| compound | space group | case | experimental value | method | result |
|---|---|---|---|---|---|
| RbAlO2 | I-42d | - | - | DFT (PBEsol) | lowest optical phonon frequency at Γ (imaginary shown as negative) 69.70 1/cm; ε∞ (isotropic average) 2.904; direction-averaged n(0) 1.704; birefringence (ne − no) -0.010 |
| monoclinic AsIn4P3 | Cm | - | - | r2SCAN meta-GGA | lowest optical phonon frequency at Γ (imaginary shown as negative) 48.82 1/cm |
| monoclinic As3SbTe6 | P21/m | - | - | r2SCAN+rVV10 shifted to the HSE06 gap | long-wavelength limit of the optical refractive index n∞ 5.01; ε_inf 25.1; refractive index at a wavelength of 589 nm 5.33; birefringence in the long-wavelength limit 1.232; Δn at 589 nm 1.464; energy at which direct absorption first reaches 1 per micrometre 0.82 eV |
| MgPdTe | F-43m | - | - | HSE06 hybrid DFT | V/N 21 Å³ per atom |
| orthorhombic Ag3Al2GaLi3Sc3 | Imm2 | ε_biax = +1% in the (001) plane | - | r2SCAN meta-GGA | lowest optical phonon frequency at Γ (imaginary shown as negative) 66.58 1/cm |
| orthorhombic HfO2 | Pmn21 | strained +2.25% in shear between [100] and [010] | unstrained HfO2 (amorphous): band gap = 5.7 eV (electron energy loss spectroscopy) | HSE06 hybrid DFT | computed band gap Eg 5.5 eV |
| tetragonal Al2O6Sb | P42/mnm | - | - | r2SCAN meta-GGA | nearest-neighbour Al–O distance 1.88 Å; nearest-neighbour Sb–O distance 1.97 Å |
| SrZrO3 | Pnma | - | density = 5.48 g/cm³ | SCAN | crystallographic density Dx 5.45 g/cc |